Simulation summary

At the r2SCAN level, NaSc3O3N in Pm-3m shows a density of 4.17 g/cm³, an energy above competing phases of 73 meV/atom, a cohesive energy of 6.20 eV/atom and a states at Fermi level of 0.16 per eV per atom.

At the r2SCAN level, BaAgAl2 in Cmcm shows an interband ε2 (0.5 eV) of 42, an interband ε2 (0.75 eV) of 23, an interband ε2 (1 eV) of 20, an interband ε2 (1.25 eV) of 15, an interband ε2 (1.5 eV) of 14 and an interband ε2 (2 eV) of 16.